Simulation summary

PBE+D3(BJ) run on In5GaSe6 (space group Cm, monoclinic), two-dimensional crystal, 2-layer-thick film finished: energy of cleavage = 0.31 J m-2
PBE+D3(BJ) run on ordered InSe0.5S0.5 (space group Cm, monoclinic), two-dimensional crystal, 2-layer-thick film finished: energy of cleavage = 0.52 J m-2
PBE+D3 run on ordered In0.5Ga0.5Se (space group P3m1, trigonal), two-dimensional crystal, 2-layer-thick film finished: energy of cleavage = 0.30 J m-2
PBE+D3(BJ) run on ordered In0.5Ga0.5S0.75Te0.25 (space group Cm, monoclinic), two-dimensional crystal, 2-layer-thick film finished: energy of cleavage = 0.27 J m-2
LDA run on 4H-cadmium diiodide, two-dimensional crystal, 1 monolayer finished: energy of cleavage = 0.13 J m-2
PBE+D3(BJ) run on Sn3SSe5 (space group R3, rhombohedral), two-dimensional crystal, 2-layer-thick film finished: energy of cleavage = 0.36 J m-2
PBE+D3(BJ) run on YBiTe3 (space group R3m), sheet, 1 layer finished: energy of cleavage = 0.47 J m-2
SevenNet-0+D3(BJ) (machine-learned potential) run on ordered GaTe0.5Se0.5 (space group R3m, rhombohedral), two-dimensional crystal, 3-layer-thick film finished: energy of cleavage = 0.33 J m-2
PBE+D3(BJ) run on W2MoS5Te (space group Cm), sheet, 1 layer finished: energy of cleavage = 0.54 J m-2
r²SCAN+rVV10 run on PbO (plumbous oxide) (space group P4/nmm, tetragonal), two-dimensional crystal, 4-layer-thick film finished: energy of cleavage = 0.39 J m-2
AIREBO (force field) run on rhombohedral graphite (carbon), two-dimensional crystal, 3-layer-thick film (remark: doubtful: it includes the strain energy of another functional's geometry) finished: energy of cleavage = 0.32 J m-2
PBEsol+D3 run on TlGaSeTe (space group R3m, rhombohedral), two-dimensional crystal, 1 monolayer finished: energy of cleavage = 0.41 J m-2
PBE+D3(BJ) run on 2H-lanthanum(II) bromide (space group P6_3/mmc, hexagonal), two-dimensional crystal, 2-layer-thick film finished: energy of cleavage = 0.25 J m-2
PBE+D3(BJ) run on CdZnCl4 (space group C2/m), sheet, 2 layers finished: energy of cleavage = 0.21 J m-2
rVV10 run on VCr2Se2Te4 (space group C2/m, monoclinic), two-dimensional crystal, 2-layer-thick film finished: energy of cleavage = 0.55 J m-2
PBE+D3(BJ) run on BiSbI6 (space group R3, rhombohedral), two-dimensional crystal, 1 monolayer finished: energy of cleavage = 0.21 J m-2